Simulation summary

r2SCAN predicts that Ti3Tc (Fm-3m) has a unit cell volume of 255.4 Å³ and a number of atoms in the cell of 16.
PBEsol predicts that CaCl2 (Fm-3m) has a conventional cell volume of 291.5 Å³ and a number of formula units Z of 4.
PBEsol gives Pr2O2S (P-3m1) a unit-cell volume (Z = 1) of 87.26 Å³.
HSE06 predicts that ZrTi3Si4 (Cm) has a unit cell volume (16 atoms) of 245.8 Å³.
PET-OMat-S (machine-learned potential) gives LuBa2Cu3O6 (P4/mmm) a unit cell volume (Z = 1) of 180.5 Å³.
PET-MAD-S 1.6+D3(BJ) (machine-learned potential) predicts that Cu4Zn2Sn2Se7S (P1) has a volume of the unit cell of 357.5 Å³ and a number of atoms in the cell of 16.
r²SCAN+SOC gives Zr2CTe (P63/mmc) a conventional cell volume of 145.9 Å³ and a number of formula units Z of 2.
PBE gives CsCl-type TaMo a unit cell volume of 33.69 Å³ and a number of formula units Z of 1.
BEEF-vdW predicts that YZrP2 (C2/m) has a unit cell volume (Z = 2) of 162.9 Å³.
r²SCAN+rVV10 predicts that Ba6SbS2Cl3 (C2/m) has a cell volume (Z = 2) of 816.7 Å³.
PBEsol gives Pd2Co13 (P-1) a unit cell volume (Z = 1) of 165.8 Å³ and a volume per atom of 11.06 Å³.
PBEsol predicts that Nb3S2O2 (Pm) has a volume of the unit cell of 229.0 Å³ and a number of formula units Z of 2.
r2SCAN gives alpha-Na2IrO3 a unit-cell volume (24 atoms) of 270.2 Å³ and a volume per atom of 11.26 Å³.
LDA predicts that Sn2CSi (R3m) has a unit cell volume (hexagonal axes, 24 atoms) of 446.4 Å³.
PBEsol gives CuZnS2 (C2/m) a volume of the conventional unit cell of 129.1 Å³ and a number of atoms in the cell of 8.
PBE gives NdPtCuGe2 (P4/nmm) a volume of the conventional unit cell of 188.3 Å³, a number of atoms in the cell of 10 and a volume per atom of 18.83 Å³.
r2SCAN gives Ta3Cd (P4/nmm) a cell volume V (Z = 2) of 150.2 Å³ and a volume per atom of 18.78 Å³.
LDA gives Hf3NbO8 (P-4m2) a cell volume (Z = 1) of 124.8 Å³.
SevenNet-l3i5 (machine-learned potential) predicts that Na2LiNbO4 (P-6m2) has a volume of the conventional unit cell of 106.1 Å³ and a number of atoms in the cell of 8.
r2SCAN predicts that Cd2Hg2ZnTe5 (Imm2) has a conventional cell volume (20 atoms) of 678.5 Å³ and a volume per atom of 33.93 Å³.
SevenNet-0 (machine-learned potential) predicts that TiGa2 (Cmmm) has a unit cell volume (12 atoms) of 190.3 Å³.
PET-MAD-S 1.6 (machine-learned potential) predicts that Ba2P (I4/mmm) has a unit cell volume (12 atoms) of 423.2 Å³.
PBEsol predicts that NiWB2 (Pm) has a volume of the unit cell (4 atoms) of 36.84 Å³.
r²SCAN+rVV10 gives Cu2TiO3(SeO3) (P-1) a unit cell volume (Z = 2) of 246.4 Å³.
MACE-MPA-0 (machine-learned potential) predicts that Hg2Mg3ZnS6 (Cm) has a cell volume of 574.7 Å³ and a number of atoms in the cell of 24.
PBEsol gives Mg2GaAl2InO8 (Cm) a cell volume of 292.7 Å³ and a number of formula units Z of 2.
r2SCAN gives LaPtN (P42/mmc) a unit cell volume (6 atoms) of 110.5 Å³.
PET-MAD-S 1.6 (machine-learned potential) predicts that FeB-type TiSi has a cell volume of 118.6 Å³ and a number of atoms in the cell of 8.
SCAN predicts that CaMg2As2 (P-3m1) has a unit cell volume (Z = 1) of 116.3 Å³.
SevenNet-l3i5 (machine-learned potential) gives Ir2PtNi (P4/mmm) a cell volume V (Z = 1) of 55.85 Å³ and a volume per atom of 13.96 Å³.
PBE gives KGa2 (Imma) a volume of the unit cell (12 atoms) of 312.0 Å³.
r²SCAN+SOC gives La2Pd4GaAl3 (P-4m2) a conventional cell volume of 196.8 Å³, a number of formula units Z of 1 and a volume per atom of 19.68 Å³.